DFT results

CsICl2 [R-3m, #166]
functional: Slack's formula on r2SCAN+rVV10's elastic constants
κL (Slack, 300 K): 1.4 W m-1 K-1

RhAsS [Pmn21, #31]
functional: Slack's formula on r2SCAN's elastic constants
κL (Slack, 300 K): 23.4 W m-1 K-1

NaF [P63/mmc, #194]
functional: Slack's formula on r2SCAN's elastic constants
κL (Slack, 300 K): 10.7 W m-1 K-1
measured: NaF (Fm-3m): thermal conductivity 10.5 W/(m K) (273 K, sample pressed at 8000 atm)

hexagonal La2O2S [P-3m1]
functional: Slack's formula on r2SCAN's elastic constants
κL (Slack, 300 K): 12.0 W m-1 K-1
measured: thermal conductivity 0.05 W/(cm K) (hexagonal, single crystal)